Computed values

[r²SCAN] ScMoGe (P-62m), NSP calculation: average volume per atom = 17.4 A^3/atom
[GGA-PBEsol] In3Ga2Sn2 (C2/m): average volume per atom = 23.7 A^3/atom